Crystal	Space group	Case	Method	Remark	Result
ordered Si2.5Ge0.5C2	No. 8	-	GGA-PBEsol	-	lowest optical phonon at the zone centre (negative if imaginary) 130.8 cm⁻¹
ordered Zn0.2Cd0.8S0.4Se0.6	No. 160	(0001)-plane biaxial strain: +1%	Stillinger-Weber (force field)	-	lowest optical phonon at the zone centre (negative if imaginary) 43.71 cm⁻¹
Sr3Zn3Ga	P-1	-	PET-MAD-S 1.6 (machine-learned potential)	-	lowest optical phonon at the zone centre (negative if imaginary) 38.30 cm⁻¹
Cu2CdGeS2Se2	Fmm2	-	HISS	-	lowest optical phonon at the zone centre (negative if imaginary) 58.51 cm⁻¹
Mn2FeSi	Pmmm	-	GGA-PBEsol	doubtful	lowest optical phonon at the zone centre (negative if imaginary) 177.3 cm⁻¹
Al2 N1 P1	No. 156	-	PET-MAD-S 1.6 (machine-learned potential)	-	lowest optical phonon at the zone centre (negative if imaginary) 93.15 cm⁻¹
ordered SnS0.25Se0.75	No. 166	-	GGA-PBEsol	-	lowest optical phonon at the zone centre (negative if imaginary) 33.02 cm⁻¹
tantalum nickel silicide (TaNi2Si2)	No. 139	at the lattice parameters of HfNi2Si2	MACE-MPA-0 (machine-learned potential)	-	lowest optical phonon at the zone centre (negative if imaginary) 63.63 cm⁻¹
ordered Cs0.5Rb0.5In0.5Ga0.5O2	No. 82	under 3 GPa pressure	r²SCAN	-	lowest optical phonon at the zone centre (negative if imaginary) 75.53 cm⁻¹; mean electronic relative permittivity 3.362; long-wavelength refractive index (mean over directions) 1.834; birefringence (extraordinary less ordinary index) -0.042
Ag2 Hf1 Li1 Na1 S4	No. 111	-	GGA-PBEsol	-	lowest optical phonon at the zone centre (negative if imaginary) 43.05 cm⁻¹; mean electronic relative permittivity 4.542; long-wavelength refractive index (mean over directions) 2.131; birefringence (extraordinary less ordinary index) -0.220
calcite-type GaBO3	No. 167	+0.8% [0001] uniaxial strain	GGA-PBEsol	-	lowest optical phonon at the zone centre (negative if imaginary) 213.1 cm⁻¹; mean lattice thermal conductivity at 300 K 15.94 W/(m K); lattice thermal conductivity across the c axis at 300 K 15.68 W/(m K); lattice thermal conductivity along the c axis at 300 K 16.44 W/(m K); mean lattice thermal conductivity at 300 K with a single isotope of each element 16.19 W/(m K)
A15 Fe	-	-	HSE	-	lowest optical phonon at the zone centre (negative if imaginary) -81.74 cm⁻¹
CaAuZn2Sn intermetallic	No. 107	-	HSE12s	-	lowest optical phonon at the zone centre (negative if imaginary) 56.89 cm⁻¹
ordered Sn0.5Ge1.5C	No. 156	-	HSE	-	lowest optical phonon at the zone centre (negative if imaginary) 69.33 cm⁻¹
HgCd4Se4Te	Imm2	on the lattice of HgZn4Se4Te	PET-OMAD-S (machine-learned potential)	-	lowest optical phonon at the zone centre (negative if imaginary) -43.32 cm⁻¹
LaNiAl	C2/m	-	MACE-MPA-0 (machine-learned potential)	-	lowest optical phonon at the zone centre (negative if imaginary) 64.23 cm⁻¹
lanthanum copper selenide (LaCuSe2)	No. 51	-	GGA-PBEsol	-	lowest optical phonon at the zone centre (negative if imaginary) 27.16 cm⁻¹
ZrVBi	I4/mmm	-	HSE	-	lowest optical phonon at the zone centre (negative if imaginary) 78.00 cm⁻¹
stannite Cu2HgGeS4	I-42m	-	GGA-PBEsol	-	lowest optical phonon at the zone centre (negative if imaginary) 44.63 cm⁻¹; mean lattice thermal conductivity at 300 K 2.402 W/(m K); lattice thermal conductivity across the c axis at 300 K 2.705 W/(m K); mean lattice thermal conductivity at 300 K with a single isotope of each element 2.422 W/(m K)
TaVIn intermetallic	No. 74	-	GGA-PBEsol	-	lowest optical phonon at the zone centre (negative if imaginary) 35.50 cm⁻¹
N1 O1 Sb1	No. 9	(001) plane strained biaxially by +1%, remaining dimensions unchanged	HSE	-	lowest optical phonon at the zone centre (negative if imaginary) 121.0 cm⁻¹
PbZn3Se2STe	Cm	-	DFT-LDA	-	lowest optical phonon at the zone centre (negative if imaginary) 53.96 cm⁻¹
Cr2P2O7	C2/m	-	GGA-PBEsol	not the ground state	lowest optical phonon at the zone centre (negative if imaginary) 42.95 cm⁻¹
Pd3In	Pm-3m	-	PET-MAD-S 1.6 (machine-learned potential)	-	lowest optical phonon at the zone centre (negative if imaginary) 121.5 cm⁻¹
Cu2GeSe3	Cc	-	r²SCAN	-	lowest optical phonon at the zone centre (negative if imaginary) 51.25 cm⁻¹
Ga1 Hf1 In1 N4 Zn1	No. 6	-	r²SCAN	-	lowest optical phonon at the zone centre (negative if imaginary) 94.96 cm⁻¹
lithium indium telluride (LiInTe2)	No. 164	-0.75% [11-20] uniaxial strain	r²SCAN	-	lowest optical phonon at the zone centre (negative if imaginary) 82.13 cm⁻¹
ZrRuAl2 intermetallic	No. 216	-	PET-OMAD-S (machine-learned potential)	-	lowest optical phonon at the zone centre (negative if imaginary) 140.8 cm⁻¹
half-Heusler LuPdBi	-	-	optB86b-vdW+U	-	lowest optical phonon at the zone centre (negative if imaginary) 115.1 cm⁻¹
barium zirconium nitride (BaZrN2)	No. 122	-	GGA-PBEsol	-	lowest optical phonon at the zone centre (negative if imaginary) 101.6 cm⁻¹; mean electronic relative permittivity 6.993; long-wavelength refractive index (mean over directions) 2.644; birefringence (extraordinary less ordinary index) -0.152
HgSn2ZnTe4	C2/m	-	GGA-PBEsol	-	lowest optical phonon at the zone centre (negative if imaginary) 45.81 cm⁻¹
magnesium bismuth oxide (MgBiO3)	No. 148	(10-10) plane strained biaxially by +2%, remaining dimensions unchanged	r²SCAN	-	lowest optical phonon at the zone centre (negative if imaginary) 94.29 cm⁻¹